Calculated properties

Crystal  Symmetry  Case  Theory  Largest spin moment on one atom [μB]
Tb$_2$Ba$_3$O$_5$Cl$_2$  I4/mmm  (110)-plane biaxial strain: -1.2%  HSEsol  5.848